When Co$_3$Ca$_5$Ge$_4$O$_{16}$ [P$\bar{1}$, triclinic] is calculated with PBE+U (remark: another spin order may be lower), the magnetic moment per formula unit is 8.99 μB.
We ran r2SCAN+U on vanadium(III) oxyfluoride [C2, monoclinic] and found that its magnetic moment per formula unit is 2.00 μB.
We ran DFT-LDA on LaVSe4 [P-6m2] (remark: another spin order may be lower) and found that its magnetic moment per formula unit is 2.02 μB.
We ran r2SCAN+rVV10 on MoWS$_8$ [P1, triclinic] and found that its magnetic moment per formula unit is 0.00 μB.
When Ag$_3$SCl [R3m, rhombohedral] is calculated with r2SCAN+rVV10, the magnetic moment per formula unit is 0.00 μB.
We ran DFT-LDA on IrRuCa$_2$O$_6$ [C2/m, monoclinic] and found that its magnetic moment per formula unit is 0.00 μB.
We ran r²SCAN on LuMoO4 [P2/c] and found that its magnetic moment per formula unit is 0.00 μB.
When RhIrCu2 [P4mm] is calculated with r²SCAN, the magnetic moment per formula unit is 0.00 μB.
We ran r2SCAN+U on MnBiTeO$_6$ [P2$_1$/c, monoclinic] and found that its magnetic moment per formula unit is 0.00 μB.
When SnPb$_3$Te$_4$ [P4/mmm, tetragonal] is calculated with r2SCANh, the magnetic moment per formula unit is 0.00 μB.
When CrTiGe [P$\bar{6}$2m, hexagonal] is calculated with GGA-PBEsol, the magnetic moment per formula unit is 1.13 μB.
We ran r²SCAN on calcite-type aluminum orthoborate and found that its magnetic moment per formula unit is 0.00 μB.